Task: estimate the r2SCAN+rVV10 result for CuAsO4 (C2/m).
Answer: effective electron mass in the b direction 3.2 mₑ, effective mass mn* for electrons 4° away from the c axis 4.8 mₑ and electron effective mass at 4° from the normal to the bc plane 45 mₑ

Task: estimate the r2SCAN+rVV10 result for GaMgLa3Se7 (No. 173).
Answer: electron effective mass in the ab plane 3.4 mₑ and electron effective mass me* along the c direction 0.66 mₑ

Q: What does r2SCAN+rVV10 give for BaCaMgSbAs (Cmc21)?
A: The electron effective mass along a is 0.16 mₑ, the electron effective mass me* along the c direction is 0.78 mₑ and the effective electron mass in the b direction is 0.94 mₑ.

Q: What does r2SCAN+rVV10 give for GaGeBr3 (No. 63)?
A: The electron effective mass along a is 0.21 mₑ, the effective electron mass in the b direction is 0.46 mₑ and the electron effective mass me* along the c direction is 1.4 mₑ.

Q: What does r²SCAN give for Ba4Nb2O9 (P63/m)?
A: The electron effective mass in the ab plane is 1.2 mₑ and the electron effective mass me* along the c direction is 1.2 mₑ.

Task: estimate the r2SCAN+rVV10 result for SrInPuBr6 (P-31c).
Answer: electron effective mass in the ab plane 50 mₑ

Task: estimate the r2SCAN+rVV10 result for InBa3As3 (No. 64).
Answer: electron effective mass me* along the c direction 0.44 mₑ, effective electron mass in the b direction 0.71 mₑ and electron effective mass along a 0.72 mₑ

Q: What does r²SCAN give for Li2NaPS4 (No. 121)?
A: The electron effective mass in the ab plane is 0.70 mₑ and the electron effective mass me* along the c direction is 0.55 mₑ.